1. LaOI/PbFI heterobilayer: r²SCAN+rVV10 with HSE06 band edges conduction band offset ΔEc (positive if lower in the bottom layer) 1.71 eV
2. stibnite Sb2S3 (Pnma): revPBE (remark: it relaxed far from the starting structure) E_form -0.23 eV per atom [lab value: formation enthalpy = -34.656 kcal/mol (antimonite, 298 K)]
3. orthorhombic WYB4 (021) (#65): r²SCAN+rVV10 surface energy per unit area 3.08 J/m^2
4. monoclinic CuLiF4 (#14): DFT-r2SCAN one-dimensional rms displacement of Li atoms at 298 K 0.178 Å, one-dimensional rms displacement of Cu atoms at 298 K 0.094 Å, one-dimensional rms displacement of F atoms at 298 K 0.123 Å
5. trigonal Zn2SrAs2 (#164), n-type conduction: HSE06 + SOC Seebeck coefficient at 900 K and a carrier concentration of 1e+18 cm⁻³ -591 uV/K, Seebeck coefficient at 900 K and a carrier concentration of 1e+19 cm⁻³ -398 uV/K, Seebeck coefficient at 900 K and a carrier concentration of 1e+20 cm⁻³ -221 uV/K, Seebeck coefficient at 900 K and a carrier concentration of 1e+21 cm⁻³ -93 uV/K
6. orthorhombic Y5C3P (#63): DFT-r2SCAN net magnetic moment μ 0.00 μB per atom
7. cubic Al18Mo2Mg3 (111) (#227), 3 Al termination above 3 Al and Mg and, on the other side, 6 Al termination above 3 Al: DFT-r2SCAN averaged surface energy E_surf 1.11 J/m^2, average isotropic surface stress (positive = tensile) 1.7 N/m
8. monoclinic GaCu2Mg3Ca2 (#8): DFT-r2SCAN width of the energy range where the principal components of Re ε differ in sign 0.00 eV, interband ε2 averaged over 800–2500 nm 51
9. CdZnS (Cd fraction 0.5) (#186), disordered solid solution: r²SCAN+rVV10 E_form -0.86 eV per atom
10. monoclinic NiFeSi2 (#8): DFT-r2SCAN 46 component of the elastic stiffness tensor in Voigt notation -1.8 GPa
11. tetragonal Sn2Sc5As (#140): DFT-r2SCAN DOS(EF) (with SOC) 0.79 per eV per atom
12. rhombohedral InPb2LiBr6 (#146): r²SCAN+rVV10 shifted to the HSE06 gap refractive index extrapolated to infinite wavelength 2.17, high-frequency dielectric constant 4.71, refractive index n (λ = 589 nm) 2.30, long-wavelength birefringence 0.008, Δn at 589 nm 0.002, reciprocal dispersive power 11